Be3Fr2S4 in Ibam | r2SCAN | electrons per atom (filled shells, S 3p) 4.8 | band centre from the valence band top (filled shells, S 3p) -1.77 eV
CrCu2F6 in Pnnm | r2SCAN+U | nearest neighbours (Cr–F) 1.92 Å | nearest neighbours (Cu–F) 1.97 Å
Cu4YbBa2O8 in Cmmm | r2SCAN | elastic constant (C11) 291 GPa | elastic constant (C12) 78.0 GPa | elastic constant (C13) 112 GPa | elastic constant (C22) 146 GPa | elastic constant (C23) 55.5 GPa | elastic constant (C33) 198 GPa
Cu2TlCsCl4 in I222 | BEEF-vdW | volume 35.1 Å³/atom
non-crystalline zinc tin silicon oxide (Sn/(Zn+Sn+Si) = 0.3, Si/(Zn+Sn+Si) = 0.17) | r2SCAN+rVV10 (remark: a learned potential made the glass) | density 5.45 g/cm³
chalcopyrite copper gallium telluride | r2SCAN+rVV10 | rms displacement along one axis at 298 K (Cu) 0.123 Å | rms displacement along one axis at 298 K (Ga) 0.107 Å | rms displacement along one axis at 298 K (Te) 0.100 Å
Hf3AuN2 in P6_3/mmc | r2SCAN | mean Bader charge (Au) -1.58 e | mean Bader charge (Hf) 1.87 e | mean Bader charge (N) -2.01 e
AlAuLa2 in P4/mmm | r2SCAN | plasma frequency 4.10 eV | rms Fermi velocity 4.77 ×10⁵ m/s | resistivity times mean free path 15.6 ×10⁻¹⁶ Ω m² | lowest plasma frequency 4.06 eV | highest plasma frequency 4.12 eV | resistivity times mean free path along best axis 15.0 ×10⁻¹⁶ Ω m²
rock-salt tin telluride in Fm-3m, -1.6% uniaxial strain along [001] | AM05 | energy relative to the unstrained cell 3.436 meV/atom | uniaxial stress, positive in tension -2.262 GPa
strontium hafnate (SrHfO3) in Pnma, vacant oxygen site (VO), site 4c at 0.48 0.25 0.57 | r2SCAN with HSE06 band edges (remark: further charges may be stable) | transition level above valence band (+2/+1) 3.55 eV | transition level below conduction band (+2/+1) 2.30 eV | transition level above valence band (+1/0) 4.47 eV | transition level below conduction band (+1/0) 1.39 eV
PbFe2(AsO4)2(OH)2 in C2/m | r2SCAN+U | field gradient Vzz (Pb) -12.3 ×10²¹ V/m² | field gradient's asymmetry (Pb) 0.30 | field gradient Vzz (Fe) -8.78 ×10²¹ V/m² | field gradient's asymmetry (Fe) 0.78 | field gradient Vzz (H) 3.53 ×10²¹ V/m² | field gradient's asymmetry (H) 0.06
Ga2GeSe in I-42d | HSE06 | lattice thermal conductivity in its best direction at 300 K by the Boltzmann equation in HSE06 9.18 W/(m K)